DFT results

Q: What does DFT-PBEsol give for Cd5PbS3Se3 in P3m1?
A: The unit cell volume (Z = 1) is 335.9 Å³ and the volume per atom is 27.99 Å³.

Q: What does DFT-r2SCAN give for Fe$_{2}$Na$_{7}$O$_{6}$ in P2$_{1}$/m?
A: The volume of the conventional unit cell is 397.8 Å³ and the number of formula units Z is 2.

Task: estimate the DFT-r2SCAN result for BrI$_{5}$K$_{2}$V in I4mm.
Answer: volume of the conventional unit cell (18 atoms) 684.2 Å³

Task: estimate the DFT-PBE result for In in Im-3m.
Answer: cell volume V (2 atoms) 54.62 Å³